{"compound": "SiMo4Ge7", "space_group": "Pm", "method": "PET-OMAD-S (machine-learned potential)", "volume of the conventional unit cell [Å³]": 183.0, "number of formula units Z": 1, "volume per atom [Å³]": 15.25}
{"compound": "rhombohedral Pd7Pt2Sr3", "space_group": "R-3m", "method": "r²SCAN", "volume of the conventional unit cell (hexagonal axes) [Å³]": 698.4, "number of atoms in the cell": 36}
{"compound": "trigonal InK2S4Sc", "space_group": "P-3m1", "method": "vdW-DF-cx", "volume of the conventional unit cell [Å³]": 185.6, "number of atoms in the cell": 8}
{"compound": "trigonal PtS4Se2Sn2", "space_group": "P3m1", "method": "HSE06+D3(BJ)", "volume of the conventional unit cell [Å³]": 189.9, "number of atoms in the cell": 9}
{"compound": "Al5AsSb4", "space_group": "Cm", "method": "HSE", "volume of the conventional unit cell [Å³]": 559.1, "number of atoms in the cell": 20}
{"compound": "monoclinic CGeSi2", "space_group": "Pm", "method": "PET-OMat-S (machine-learned potential)", "volume of the conventional unit cell [Å³]": 125.5, "number of formula units Z": 2}
{"compound": "monoclinic Al2Ni", "space_group": "P21/m", "method": "GGA-PBE", "volume of the conventional unit cell (Z = 2) [Å³]": 82.22}
{"compound": "cubic AgH6IrKNa", "space_group": "F-43m", "method": "LDA", "volume of the conventional unit cell (Z = 4) [Å³]": 414.1, "volume per atom [Å³]": 10.35}
{"compound": "tetragonal Al5Ir2Ti", "space_group": "I4/mmm", "method": "vdW-DF-cx", "volume of the conventional unit cell [Å³]": 239.1, "number of atoms in the cell": 16}
{"compound": "orthorhombic GaPtRh", "space_group": "Pnma", "method": "r²SCAN", "volume of the conventional unit cell [Å³]": 171.5, "number of atoms in the cell": 12}
{"compound": "B2 AlRu", "space_group": "Pm-3m", "method": "rSCAN", "volume of the conventional unit cell [Å³]": 26.49, "number of atoms in the cell": 2, "volume per atom [Å³]": 13.24}
{"compound": "tetragonal Nb5Re", "space_group": "P4/mmm", "method": "r²SCAN", "volume of the conventional unit cell [Å³]": 104.1, "number of formula units Z": 1, "volume per atom [Å³]": 17.36}
{"compound": "cubic Cr2GaHf3N", "space_group": "Fd-3m", "method": "r²SCAN", "volume of the conventional unit cell [Å³]": 1766, "number of formula units Z": 16, "volume per atom [Å³]": 15.77}
{"compound": "Rb2AgVS4", "space_group": "Fddd", "method": "r²SCAN", "volume of the conventional unit cell [Å³]": 1832, "number of formula units Z": 8}
{"compound": "half-Heusler CuMgSb", "space_group": "F-43m", "method": "GGA-PBEsol", "volume of the conventional unit cell [Å³]": 234.5, "number of formula units Z": 4}
{"compound": "monoclinic TaW7", "space_group": "C2/m", "method": "EAM (force field)", "volume of the conventional unit cell [Å³]": 257.1, "number of atoms in the cell": 16}